{"formula": "WRuRhPt", "sg": "Pmmm, orthorhombic", "xc": "r²SCAN", "EFG V_zz (Rh) [×10²¹ V/m²]": 2.71}
{"formula": "Li2Ti6O13 (lithium hexatitanate)", "sg": "C2/m, monoclinic", "case": "vacant Ti site (Vac_Ti), Wyckoff 4i, at 0.23 0 0.77 in direct coordinates", "xc": "r2SCAN with HSE06 band edges", "remark": "further charges may be stable", "(+4/+3) defect level above the top of the valence band [eV]": 0.86, "(+4/+3) defect level below the bottom of the conduction band [eV]": 3.77, "(+3/+2) defect level above the top of the valence band [eV]": 1.17, "(+3/+2) defect level below the bottom of the conduction band [eV]": 3.45, "(+2/−1) defect level above the top of the valence band [eV]": 1.34, "(+2/−1) defect level below the bottom of the conduction band [eV]": 3.29}
{"formula": "KClF", "sg": "I4/mmm, tetragonal", "xc": "HSE", "average volume per atom [A^3/atom]": 22.8}
{"formula": "Ga4Se3", "sg": "Pnnm", "case": "temperature: 300, bands: hse06, carriers: holes, doping: 19", "xc": "AMSET without the carriers' screening of phonons (r2SCAN's bands fitted to HSE06's, with spin-orbit coupling)", "p-type Seebeck coefficient S (10¹⁹ cm⁻³, 300 K, AMSET) [uV/K]": 209, "maximum p-type power factor at 300 K from AMSET [μW/(cm K²)]": 3.6, "(S²σ)_max for hole doping along the highest-PF axis (AMSET, T = 300 K) [μW/(cm K²)]": 6.3, "best-to-worst-axis S²σ ratio at 300 K from AMSET, at the hole concentration that maximises the best-axis S²σ": 2.9, "maximum p-type thermoelectric figure of merit at 300 K (assumed κ_L)": 0.10}